According to r²SCAN, tetragonal Ba₂₄RhSn₇O₄₀ (space group I4̄) has a conventional cell volume of 2742 Å³, a number of atoms in the cell of 144 and a volume per atom of 19.04 Å³.